1. α-Na2S2: r2SCAN heat of formation -1.00 eV per atom; vs lab value: formation enthalpy = -94.9 kcal/mol (298 K)